Simulation summary

DFT-r2SCAN gives V6CrGa (Amm2) a largest sphere-integrated spin magnetic moment of 0.80 Bohr magnetons.